DFT results

1. Cs2Cu2PdBr6 (C2/m): r2SCAN+rVV10 electron effective mass along b 1.0 m_e, electron effective mass along c 3.2 m_e
2. lithium bifluoride (R-3m): r2SCAN me* in the ab plane 0.74 m_e, electron effective mass along c 0.79 m_e
3. Tl2GaTiBr6 (P-1): r2SCAN+U+rVV10 me* at 7° from a 1.4 m_e, effective mass of electrons at an angle of 21° to the normal of the ab plane 6.1 m_e
4. Rb2InHCl6 (Cm): r2SCAN+rVV10 effective mass of conduction electrons along a direction inclined 4° to the reciprocal lattice vector a* 0.48 m_e, electron effective mass along b 0.69 m_e, electron mass 4° off the c-axis 0.81 m_e
5. C10H7Br2NO2 (P-1): r2SCAN+rVV10 me* at 9° from a 4.9 m_e, electron effective mass at 13° from the normal to the ac plane 12 m_e, effective mass of electrons at an angle of 18° to the normal of the ab plane 28 m_e
6. K4AuHCl2 (P2/m): r2SCAN+rVV10 electron effective mass along b 0.27 m_e, [10−1]-direction electron mass 1.0 m_e, [101]-direction electron mass 1.6 m_e
7. chalcopyrite silver aluminium selenide: r2SCAN me* in the ab plane 0.18 m_e, electron effective mass along c 0.17 m_e
8. Mg30FeCrO32 (Pmmm): r2SCAN+U electron effective mass along b 38 m_e, electron effective mass along c 44 m_e
9. Li2SmSbS4 (P2/m): r2SCAN electron effective mass along b 0.21 m_e, electron mass 6° off the c-axis 0.68 m_e, effective mass of conduction electrons along a direction inclined 6° to the reciprocal lattice vector a* 2.4 m_e
10. AcCdIO6 (P312): r2SCAN me* in the ab plane 0.50 m_e, electron effective mass along c 0.52 m_e
11. Cu2ZrBr6 (R-3): r2SCAN+rVV10 me* in the ab plane 1.3 m_e, electron effective mass along c 24 m_e
12. Li3Ca2NbO6 (C2/m): r2SCAN me* at 18° from a 2.0 m_e, effective mass of electrons at an angle of 18° to the normal of the ab plane 2.4 m_e, electron effective mass along b 4.8 m_e